First-principles data

K2Li2SSe in P4mm, no. 99 by PBEsol → unit-cell volume (6 atoms) 134.5 Å³
Li4CaSb2 in R-3m, no. 166 by LDA → cell volume V (hexagonal axes) 427.7 Å³, number of formula units Z 3
Na2CeTe2F in Cmmm, no. 65 by PBE → unit-cell volume 383.1 Å³, number of atoms in the cell 12
V5W2 in I4/mmm, no. 139 by PET-OMat-S (machine-learned potential) → volume of the unit cell (Z = 2) 199.7 Å³